Computed values

Calculations on Ba5As2PO (space group Cmc21) with r2SCAN+rVV10 yield an electron m* (∥ c) of 0.92 m_e, a m_e*[100] of 7.1 m_e and an electron effective mass along b of 12 m_e.
Calculations on V6O5F19 (space group P1) with r2SCAN+U+rVV10 yield a conduction-band effective mass at 16° to the b direction of 11 m_e and an electron m* at 14° relative to the a axis of 34 m_e.